Simulation summary

Within DFT (LDA), Ag<sub>2</sub>H [P-3m1] is found to have a cell volume per atom of 11.6 Å^3/atom.
ordered Zr<sub>0.75</sub>Ti<sub>0.25</sub>C [Pm-3m] was studied in DFT-PBE, where its cell volume per atom equals 12.4 Å^3/atom.